Simulation summary

| Compound | Space group | Case | Functional | E_m along [0 0 1] [eV] | Upper-bound estimate of the three-dimensional migration energy barrier [eV] |
|---|---|---|---|---|---|
| α-quartz SiO2 | P3221 | platinum interstitial migration, +2 charge state | DFT-r2SCAN | 0.72 | 1.96 |